Computed values

With SCAN, we obtain for tetragonal SrMgSb in I4/mmm, no. 139 a cell volume (12 atoms) of 354.5 Å³.
With r2SCAN+rVV10, we obtain for monoclinic Zr2SeS2 in C2/m, no. 12 a cell volume (Z = 4) of 424.2 Å³ and a volume per atom of 21.21 Å³.
With LDA, we obtain for trigonal B2NP in P3m1, no. 156 a unit cell volume of 34.08 Å³ and a number of atoms in the cell of 4.
Calculations on tetragonal Mn4VFeTi2N2 in I4/mmm, no. 139 with PET-OMat-S (machine-learned potential) yield a cell volume V (Z = 2) of 220.8 Å³.
With r2SCAN+rVV10, we obtain for rhombohedral LiLa2FeO6 in R-3, no. 148 (remark: not the ground state) a unit cell volume (hexagonal axes, 30 atoms) of 331.9 Å³.
Calculations on orthorhombic YZrNO2 in I2_12_12_1, no. 24 with PBEsol yield a cell volume of 262.2 Å³, a number of formula units Z of 4 and a volume per atom of 13.11 Å³.
Calculations on AuGa in P21/m with optPBE-vdW (remark: doubtful: it relaxed to a cell whose proportions differ from the given one's by over 8%) yield a unit cell volume (4 atoms) of 76.86 Å³.
With r2SCAN+rVV10, we obtain for tetragonal MnNi2BeP in P4/nmm, no. 129 a unit cell volume (Z = 2) of 107.8 Å³.